Computed values

Compound & Symmetry & Theory & Result \\
\hline
rhombohedral La1 Pt2 Sc1 & No. 166 & r2SCAN meta-GGA & unit cell volume (hexagonal axes) 269.0 Å³; number of atoms in the cell 12 \\
Cs2KInCl6 & Fm-3m & r2SCAN+rVV10 & volume of the unit cell (40 atoms) 1280 Å³ \\
monoclinic As1 Be1 Cs1 & No. 12 & r2SCAN meta-GGA & unit cell volume (Z = 4) 351.2 Å³ \\
monoclinic As2 Dy1 K3 S8 & No. 15 & r2SCAN+rVV10 & volume of the conventional unit cell (Z = 4) 1491 Å³; volume per atom 26.62 Å³ \\